Simulation summary

## orthorhombic Ga₂ZnSrSi (Imm2)
r2SCAN meta-GGA results
real permittivity ε′ at 633 nm: 8.2
ε2 at 633 nm: 24

## non-crystalline tellurium-oxygen (33.3 at.% Te and 66.7 at.% O), W_Te defect
HSE06 hybrid DFT results
remark: this method failed its lab check; a learned potential made the glass
σ[ε(+2/+1)] over sites, level referenced to the VBM: 0.21 eV